DFT results

According to r2SCAN, a BaP2Pd2(001) slab (P4/mmm) (terminated by a half layer of Ba, with P beneath) has an outward shift δz of outer Ba atoms with respect to mid-slab of -0.50 angstrom.
At the r²SCAN with spin–orbit coupling level, p-type carriers in triclinic O3W (P-1) shows a thermoelectric power (TEP) at 600 K with doping of 1e+18 per cubic centimetre of 819 μV/K, a thermoelectric power (TEP) at 600 K with doping of 1e+19 per cubic centimetre of 621 μV/K, a thermoelectric power (TEP) at 600 K with doping of 1e+20 per cubic centimetre of 423 μV/K and a thermoelectric power (TEP) at 600 K with doping of 1e+21 per cubic centimetre of 231 μV/K.
At the r²SCAN+rVV10 with HSE06 band edges level, the I4/mmm ZrH2(101)/Pm-3m LaAlO3(110) contact (remark: this method failed a lab check: a barrier's change between two metals on one substrate) shows an n-type Schottky barrier height of 0.60 eV and a p-type Schottky barrier height of 4.27 eV.
According to HSE06, CrO6Sr2Ta (I4/m) has an ε_inf of 4.43, an index of refraction (n) of 2.11, a birefringence of 0.010, a R (below E_g) of 0.127 and an α_el of 15.6 Å³ per formula unit.